r2SCAN meta-GGA run on SrZr₃O [Cmcm] (remark: the magnetic order is undecided) finished: total magnetic moment = 0.21 μB/formula unit
PBE+U run on V₄B₆O₁₅ [R3] (remark: another spin order may be lower) finished: net moment = 4.0 μB/formula unit
r2SCAN meta-GGA run on UPd2P2 [P-3m1] finished: total spin moment per formula unit = 2.54 μB
HSE06 hybrid DFT run on GdBi [Fm3̄m] (remark: other calculations of this phase find no net moment) finished: total magnetic moment per formula unit = 7.00 μB
HSE06 hybrid DFT run on SrMn₂Sn₂ [I4/mmm] finished: net moment = 0.00 μB/formula unit
r2SCAN meta-GGA run on Rh7Si6Te8 [P21/c] finished: total spin moment per formula unit = 0.00 μB
r²SCAN+rVV10 run on RbTl2BSe3 [P21/m] finished: net moment = 0.00 μB/formula unit
r2SCAN meta-GGA run on SrSm₂S₂F₄ [P4/nmm] (remark: 4f moments left out) finished: magnetic moment = 0.00 μB/formula unit